DFT results

| Compound | Symmetry | Functional | Remark | Result |
|---|---|---|---|---|
| rhombohedral IrNaO$_3$ | R$\bar{3}$c, rhombohedral | r2SCAN meta-GGA | the magnetic order is undecided | magnetic moment 0.00 μB per formula unit |
| orthorhombic MgBF$_5$ | Cmc2$_1$, orthorhombic | r²SCAN+rVV10 | - | magnetic moment 0.00 μB per formula unit |
| BaInO3 | Pm-3m | r2SCAN meta-GGA | - | net moment 1.0 μB/formula unit |
| MgRuSb | F-43m | r²SCAN+rVV10 | - | net moment per formula unit 0.00 μB |